Crystal & Space group & Case & Theory & Remark & Result & expt. \\
\hline
Cs$_3$AsS$_3$ & P2$_1$3, cubic & - & HSE06 & - & theoretical E$_g$ 3.38 eV & - \\
Y$_4$Te$_3$Se$_2$S$_2$ & C2/m, monoclinic & negative charge carriers (e⁻) & HSE06 + SOC & - & (PF/τ)_max (300 K) 27 ×10¹⁰ W/(m K² s); (PF/τ)_max (600 K) 53 ×10¹⁰ W/(m K² s); (PF/τ)_max (900 K) 69 ×10¹⁰ W/(m K² s) & - \\
Ti$_3$ZnC$_2$ MAX phase & - & - & r2SCAN & - & dip position in the reflection spectrum 650 nm; minimum reflectance of the dip 37 % & - \\
germanium(II) sulfide & Pmma, orthorhombic & (103) surface, top layer S, then Ge, S and Ge & r²SCAN+rVV10 & - & isotropic part of the surface stress tensor (positive for tension) 0.0 N/m & - \\
tetragonal TlInSe2 & I4/mcm & - & r²SCAN+rVV10 shifted to the HSE06 gap & - & theoretical energy difference ΔE (absorption onset minus band gap) 1.16 eV; lowest photon energy with direct absorption coefficient α$_{dir}$ ≥ 10 μm⁻¹ 2.68 eV; α$_{direct}$ at λ = 589 nm 0.42 per μm; ideal solar cell efficiency η (thickness L = 0.5 μm, direct absorption) 9.2 % & - \\
CaPb$_2$SnTe$_4$ & P4/mmm, tetragonal & (001) in-plane biaxial strain of +1.2% & r2SCAN & - & volume per atom 34.6 A^3/atom & - \\
C$_7$H$_{10}$O$_5$ & P2$_1$, monoclinic & - & r²SCAN+rVV10 & - & formation energy per atom -0.50 eV/atom & - \\
LaNiRhGaP & P4/nmm & - & r2SCAN & - & CIE L* 74; CIELAB red-green coordinate a* 2; b* coordinate in CIELAB colour space 5; chroma in the CIE L*a*b* colour space 6 & - \\
scandium sesquisulfide & C2/m, monoclinic & - & HSE06 + SOC & - & n$_i$(900 K) 7.7e+14 per cm³ & - \\
Mg$_8$Al$_{15}$RuO$_{32}$ & R$\bar{3}$m, rhombohedral & - & r2SCAN & - & shear elastic modulus 103 GPa; modulus of elasticity 264 GPa & - \\
Ag6Mo10O33 & P-1 & Cl on O's site, site 2i at 0.04 0.62 0.63 & r²SCAN with HSE06 band edges & - & E$_{ZPL}$ (hole capture, initial charge 0) 1.62 eV; relaxation energy for hole capture in charge state 0 0.67 eV; ⟨ħω⟩ (h⁺ capture, initial q = 0) 66 meV; classical barrier ΔE$_b$ for non-radiative hole capture in the 0 charge state 0.34 eV; luminescence band maximum for radiative capture of a hole by the defect with charge 0 0.96 eV; emission linewidth at 300 K for hole capture by the 0 charge state 0.53 eV & - \\
TaNi2Al & Fm-3m & - & EAM (force field) & without LO-TO splitting & ω$_{max}$(Γ) 274 1/cm & - \\
Cd$_3$Be$_2$Se$_4$Te & R3m, rhombohedral & - & HSE06 & - & theoretical direct gap E$_g$,dir 0.922 eV & - \\
Bi$_2$MnPd$_3$O$_8$ & P$\bar{1}$, triclinic & - & r²SCAN+U & - & abs(m$_{spin}$) on Mn (SOC) 3.13 μB; total m$_s$ (with SOC) 3.39 μB per formula unit & - \\
C$_3$H$_{18}$N$_3$Na$_3$O$_9$S$_3$ & R$\bar{3}$, rhombohedral & - & HSE06 & - & theoretical E$_g$ (direct) 4.24 eV; theoretical E$_g$^SOC 4.20 eV & - \\
ScTiRh & P4/nmm, tetragonal & - & PET-OMAD-S (machine-learned potential) & - & lowest optical phonon frequency at Γ (imaginary shown as negative) 83.37 1/cm & - \\
YPt$_4$Ag & F$\bar{4}$3m, cubic & - & optB88-vdW & - & volume per atom 18.1 A^3/atom & - \\
MgCrCl$_6$ & R$\bar{3}$, rhombohedral & - & PBEsol & - & theoretical E$_g$ 0.00 eV & - \\
Y$_2$TeO$_6$ & P2$_1$2$_1$2$_1$, orthorhombic & negative charge carriers (e⁻) & r²SCAN + SOC & - & Seebeck coefficient α for a doping density of 1e+18/cm³ at 600 K -521 μV K⁻¹; Seebeck coefficient α for a doping density of 1e+19/cm³ at 600 K -325 μV K⁻¹; Seebeck coefficient α for a doping density of 1e+20/cm³ at 600 K -146 μV K⁻¹ & - \\
NaLi3NpO5 & Cm & - & HSE06 & - & maximum local spin moment 1.224 μB & - \\
iodine chloride & P2$_1$/c, monoclinic & - & r²SCAN+rVV10 & - & energy above the hull (EAH) 0.0 meV per atom; atomisation energy per atom 1.63 eV/atom; mass per unit volume 4.04 g/cm3; formation energy E$_f$ calculated with spin–orbit coupling (SOC) -0.257 eV/atom & density = 3.86 g/cm³ (α, 273 K), formation enthalpy = -35 kJ/mol (monoclinic) \\
Sr$_4$NBiO & I4mm, tetragonal & - & r²SCAN+D3(BJ) & - & theoretical direct gap E$_g$,dir 0.827 eV & - \\
BaMnPdAs$_2$ & I$\bar{4}$m2, tetragonal & - & r2SCAN & - & DOS at the Fermi level 0.45 per eV per atom & - \\
Sr$_2$Pt$_2$SiGe$_5$ & Amm2, orthorhombic & - & PBEsol & - & volume per atom 19.9 A^3/atom & - \\